DFT results

Compound	Symmetry	Theory	Energy relative to wurtzite [meV/atom]
GaN	P63/mmc	PET-OMAD-S (machine-learned potential)	569.8